Q: What does r²SCAN+rVV10 give for Cd$_{2}$P$_{2}$Se$_{6}$ [R-3, rhombohedral]?
A: The calculated band gap of the monolayer is 1.86 eV and the calculated minimum vertical band gap of the free-standing layer is 2.21 eV.

Q: What does HSE06 give for C$_{8}$H$_{12}$CuN$_{4}$O$_{6}$V$_{2}$ [P2$_{1}$/c, monoclinic]?
A: The calculated band gap of the monolayer is 3.51 eV.

Q: What does HSE06 give for SnMnCl$_{4}$ [Pmn2$_{1}$, orthorhombic]?
A: The calculated band gap of the monolayer is 4.77 eV.

Q: What does HSE06 give for HAs$_{2}$PO$_{6}$ [P2$_{1}$/c, monoclinic]?
A: The calculated band gap of the monolayer is 6.02 eV.

Task: estimate the HSE06 result for Gd2SiI2 [P-3m1].
Answer: calculated band gap of the monolayer 0.48 eV

Task: estimate the r²SCAN+rVV10 result for NiCaSr [P2$_{1}$/m, monoclinic].
Answer: calculated band gap of the monolayer 0.00 eV

Q: What does HSE06 give for MoSe$_{2}$ [P-6m2, hexagonal]?
A: The calculated band gap of the monolayer is 1.92 eV.

Q: What does r²SCAN+rVV10 give for C$_{12}$H$_{10}$Mn$_{2}$N$_{4}$O$_{10}$ [P2$_{1}$/c, monoclinic]?
A: The calculated band gap of the monolayer is 1.55 eV and the calculated minimum vertical band gap of the free-standing layer is 1.55 eV.